With r²SCAN, we obtain for a MgY/BeTe (001) Schottky contact an interface energy of -1.29 J/m².
With r²SCAN+rVV10, we obtain for ThSe2 (P-3m1) a bulk modulus of 26 GPa.
Calculations on CeNF (R-3m) with r²SCAN+D3(BJ) yield a formation energy of -2.85 eV/atom.
Calculations on LaMnAl<sub>4</sub> (Pmma, #51) with GGA-PBEsol yield a formation energy of -0.36 eV/atom.
Calculations on Sr<sub>3</sub>MgGa<sub>2</sub> (P4/mmm, #123) with r²SCAN yield a permittivity at 633 nm (ε1) of -9.4 and a permittivity at 633 nm (ε2) of 11.
With r²SCAN, we obtain for MgBeS<sub>2</sub> (Cm, #8) (T = 600 K) a median free path (heat carriers) of 27 nm, a median speed (heat carriers) of 3.7 km/s and a median lifetime (heat carriers) of 7.2 ps.
With r²SCAN, we obtain for Mg(HSO4)2 (P21/c) (remark: without LO-TO splitting) a highest zone-center phonon frequency of 3343 cm-1.
Calculations on HfNiPd<sub>6</sub> (P4/mmm, #123) with r²SCAN with spin–orbit coupling yield an orbital moments (spins along c, Ni) of 0.081 μB and an orbital moments (spins along a, Ni) of 0.092 μB.
Calculations on the Cr<sub>2</sub>AlB<sub>2</sub> MAB phase(110) surface (terminated by Cr over B) with r²SCAN yield a surface energy of 3.16 J/m2.
With r²SCAN, we obtain for Sc<sub>8</sub>SbAs<sub>3</sub>Te<sub>4</sub> (R-3m, #166) a field gradient Vzz (Sb) of 0.52 ×10²¹ V/m², a field gradient's asymmetry (Sb) of 0.00, a quadrupole coupling size (Sb) of 6.83 MHz, a highest NQR line (Sb) of 2.05 MHz, a field gradient Vzz (As) of -0.46 ×10²¹ V/m² and a field gradient's asymmetry (As) of 0.24.
With r²SCAN+rVV10, we obtain for C12H22Si2 (P21/c) a calculated band gap of 4.55 eV.
Calculations on Sr<sub>2</sub>ScRh<sub>4</sub>Sn<sub>3</sub> (P-4m2, #115) with r²SCAN yield a nearest neighbours (Rh–Sn) of 2.62 Å, a nearest neighbours (Sc–Rh) of 2.69 Å and a nearest neighbours (Sr–Sn) of 3.39 Å.
With r²SCAN+U+rVV10, we obtain for CoPt(NH3)4(C2O4)2·4H2O (I222) a mean Bader charge (N) of -1.12 e, a mean Bader charge (H) of 0.53 e, a mean Bader charge (Co) of 1.47 e, a mean Bader charge (Pt) of 0.71 e, a mean Bader charge (C) of 1.74 e and a mean Bader charge (O) of -1.28 e.
With r²SCAN+rVV10, we obtain for CaHg2Cl6 (P-1) an exfoliation energy of 24.2 meV/Å², an exfoliation energy of 70 meV/atom, a layer ionisation energy of 7.97 eV and a layer electron affinity of 4.37 eV.
Calculations on ZrMnGeC (P-6m2, #187) with GGA-PBEsol yield a density of states within about 0.4 eV of the Fermi level of 0.475 states/eV per atom, a spin polarisation near the Fermi level of -16.35 % and a largest spin moment on one atom of 1.242 μB.
Calculations on InGaWO<sub>6</sub> (P-31c, #163) with vdW-DF-cx yield a mean electron effective mass of 1.21 m_e.
Calculations on Cu<sub>2</sub>HgSiSe<sub>2</sub>S<sub>2</sub> (Fmm2, #42) with r²SCAN yield an electron density of states mass of 0.16 m_e, an effective density of conduction states at 300 K of 1.6e+18 per cm³, a distance to the next conduction band of 1.59 eV, a hole mass of 0.93 m_e, a hole density of states mass of 1.4 m_e and an effective density of valence states at 300 K of 4.1e+19 per cm³.
With r²SCAN+U, we obtain for Na<sub>4</sub>VO<sub>4</sub> (P-1, #2) a largest spin moment within a sphere of 0.71 μB.
Calculations on Sc<sub>2</sub>AsSe (Pmmn, #59) with r²SCAN yield an elastic constant (C44) of 45.9 GPa, an elastic constant (C55) of 82.2 GPa and an elastic constant (C66) of 45.9 GPa.
Calculations on β-U<sub>2</sub>N<sub>3</sub> with r²SCAN yield a sizes of spin moments (with spin-orbit coupling, U) of 1.12 μB, a sizes of spin moments (with spin-orbit coupling, N) of 0.12 μB and a net spin moment (with spin-orbit coupling) of 2.74 μB per formula unit.
With r²SCAN, we obtain for the AlBN<sub>2</sub>(103) surface (I-42d, #122) a surface energy of 2.42 J/m2.
With r²SCAN+U, we obtain for Cs<sub>3</sub>CrO<sub>4</sub> (C2, #5) a mean spins with what they induce (Cr) of 1 μB.
Calculations on Ta<sub>2</sub>V<sub>4</sub>Ge<sub>3</sub>N<sub>3</sub> (C2/c, #15) with r²SCAN yield a field gradient Vzz (Ta) of -1.85 ×10²¹ V/m², a field gradient's asymmetry (Ta) of 0.53, a quadrupole coupling size (Ta) of 142 MHz and a highest NQR line (Ta) of 29.5 MHz.
Calculations on CsAg2AuS2 (C2/m) with r²SCAN+rVV10 yield an electrons per atom (filled shells, S 3p) of 4.8 and a band centre from the valence band top (filled shells, S 3p) of -2.92 eV.
With r²SCAN, we obtain for MgCrB4 (P6/mmm) a mean Bader basin volume (Mg) of 4.9 Å³, a mean Bader basin volume (Cr) of 8.5 Å³ and a mean Bader basin volume (B) of 9.7 Å³.
Calculations on KPt<sub>2</sub>S<sub>3</sub> (R-3m, #166) with r²SCAN yield a rms displacement along one axis at 0 K (K) of 0.073 Å, a rms displacement along one axis at 0 K (Pt) of 0.032 Å and a rms displacement along one axis at 0 K (S) of 0.048 Å.
Calculations on La on Li's site in ferroelectric LiTaO3 (R3c) (in the growth that favours it most) with r²SCAN with HSE06 band edges (remark: further charges may be stable) yield a formation energy with Fermi level in mid gap of -1.45 eV.
Calculations on Sr4MnRe2O12 (R-3m) with HSE yield a calculated least direct gap of 1.54 eV and a calculated band gap with spin-orbit coupling of 1.48 eV.
Calculations on c-ZrO<sub>2</sub> with WC yield a lowest optical phonon at the zone centre (negative if imaginary) of 244.3 cm⁻¹.
With HSE, we obtain for Sr<sub>4</sub>Zn (I4/mmm, #139) a lowest optical phonon at the zone centre (negative if imaginary) of 42.01 cm⁻¹.
Calculations on holes in Zn<sub>4</sub>Te<sub>3</sub>Se (P-43m, #215) with r²SCAN with spin–orbit coupling yield a Seebeck coefficient at 600 K (doping 1e+18 per cm³) of 559 μV/K, a Seebeck coefficient at 600 K (doping 1e+19 per cm³) of 362 μV/K, a Seebeck coefficient at 600 K (doping 1e+20 per cm³) of 179 μV/K and a Seebeck coefficient at 600 K (doping 1e+21 per cm³) of 65 μV/K.
Calculations on As2SeS2 (P21/c) with HSE06 with spin–orbit coupling yield a undoped Seebeck coefficient (best conducting, 900 K) of -667 μV/K.